formula & symmetry & system & method & remark & result \\
\hline
C$_2$H$_2$N$_8$O$_3$Pb & C2/c & - & r2SCAN+rVV10 shifted to the HSE06 gap & - & direct absorption onset at α = 1 μm⁻¹ 4.26 eV; theoretical energy difference ΔE (absorption onset minus band gap) 0.03 eV; direct absorption onset at α = 10 μm⁻¹ 4.34 eV; 589 nm absorption coefficient due to k-conserving transitions 0.00 per μm; ideal solar cell efficiency η (thickness L = 0.5 μm, direct absorption) 0.0 % \\
PdIn (100) & C2/m & 12.2 Å film & DFT-r2SCAN & - & surface energy γ 1.4 J/m² \\
BaSrLa2N2O2 & R3m & R3m order with 10% unlike pairs & DFT-r2SCAN & - & formation energy per atom -2.2 eV per atom \\
Fe$_2$HfSb & P6$_3$/mmc & - & DFT-r2SCAN & - & number of electrons in occupied 5p states per Sb atom 3.7; band center ε_5p − E$_F$ of occupied Sb states -4.28 eV \\
Rb$_3$WF$_7$ & P4/mbm & - & r2SCAN+U & - & theoretical band gap E$_g$ 2.4 eV \\
Ca2BiAt & R-3m & - & r2SCAN+rVV10 & - & average volume of calcium atoms by Bader partitioning 16.2 Å^3; average volume of bismuth atoms by Bader partitioning 56.1 Å^3; average volume of astatine atoms by Bader partitioning 57.0 Å^3 \\
ScCoRuSn & F$\bar{4}$3m & - & DFT-r2SCAN & metallic, and in good metals electrons carry most of the heat & Pugh's ratio B/G 1.56; v$_l$ 5.54 km/s; v$_t$ 3.25 km/s; Debye-averaged speed of sound 3.61 km/s; Θ$_D$ 430 K; minimum lattice thermal conductivity 1.1 W/m-K \\
LaIrIn5 & P4/mmm & - & DFT-r2SCAN & - & vibrational free energy at 50 K 19 meV atom⁻¹; vibrational free energy at 100 K 12 meV atom⁻¹; vibrational free energy at 200 K -16 meV atom⁻¹; vibrational free energy at 298 K -56 meV atom⁻¹; vibrational free energy at 600 K -222 meV atom⁻¹; vibrational free energy at 1000 K -502 meV atom⁻¹ \\